Calculated properties

* ZrVSn [P4/nmm]: DFT (r2SCAN) magnetic moment 0.00 μB per formula unit